Computed values

a Ti3Se4(10-10) (P6_3/m) contact to 4H SiC(11-20) was studied in r2SCAN+rVV10 with HSE06 band edges (remark: this method failed a lab check: a barrier's change between two metals on one substrate), where its electron barrier equals 1.76 eV and its hole barrier equals 1.38 eV.
Within r2SCAN+rVV10 with HSE06 band edges, HfO2(101) (tetragonal zirconia structure) with a TiAl(101) overlayer is found to have an electron barrier of 1.83 eV.
a MoTe2(001) (P2_1/m) contact to B6As(01-12) (R-3m) was studied in r2SCAN+rVV10 with HSE06 band edges (remark: this method failed a lab check: a barrier's change between two metals on one substrate), where its electron barrier equals 1.12 eV and its hole barrier equals 2.27 eV.
VGe2/3C-SiC(100) was studied in r2SCAN with HSE06 band edges (remark: this method failed its lab check), where its electron barrier equals 0.33 eV and its hole barrier equals 1.89 eV.
a CuAl2(101) (I4/mcm) contact to Si(100) (Fd-3m) was studied in r2SCAN+rVV10 with HSE06 band edges (remark: this method failed a lab check: a barrier's change between two metals on one substrate), where its electron barrier equals 0.55 eV and its hole barrier equals 0.57 eV.
amorphous Sc0.6Si0.4O1.7 on 4H-SiC was studied in r2SCAN with hybrid band edges (remark: a learned potential made the glass; this method failed a lab check: barrier for electrons), where its electron barrier equals 1.408 eV.
Within r2SCAN+rVV10 with HSE06 band edges, Ca-terminated CaZrO3(010) (orthorhombic perovskite type) with a Ta(110) overlayer is found to have an electron barrier of 0.938 eV.
ScCu2Ga on Si(111) was studied in r2SCAN with HSE06 band edges (remark: this method failed its lab check), where its electron barrier equals 0.24 eV and its hole barrier equals 0.88 eV.
Within r2SCAN+rVV10 with HSE06 band edges, a Bi2Ir2O7(111) (Fd-3m) contact to YOF(0001) (R-3m) (remark: this method failed a lab check: a barrier's change between two metals on one substrate) is found to have an electron barrier of 3.01 eV and a hole barrier of 3.65 eV.
Within r2SCAN with HSE06 band edges, MoNi3/α-Ga2O3(0001) (remark: this method failed its lab check) is found to have an electron barrier of 1.05 eV and a hole barrier of 3.58 eV.
Within r2SCAN with HSE06 band edges, LaPd5/AlGaN2(000-1) (remark: this method failed its lab check) is found to have an electron barrier of 2.90 eV and a hole barrier of 1.28 eV.
Zr5Si3/CdSe(000-1) was studied in r2SCAN with HSE06 band edges (remark: this method failed a lab check: a barrier's change between two contacts on one III–V crystal; this method failed a lab check: a barrier's change between two nitrides or other such compounds on Si or Ge), where its electron barrier equals 0.339 eV and its hole barrier equals 1.08 eV.